Simulation summary

BaAl(BO<sub>3</sub>)F<sub>2</sub> (BABF) [P-62c]
functional: r2SCAN+U ΔSCF, scaled to measurement
estimated position of the lowest-energy 4f–5d absorption of trivalent cerium: 5.20 eV

Y<sub>4</sub>Al<sub>2</sub>O<sub>9</sub> (YAM) [P2<sub>1</sub>/c]
functional: r2SCAN+U ΔSCF, scaled to measurement
estimated position of the lowest-energy 4f–5d absorption of trivalent cerium: 3.15 eV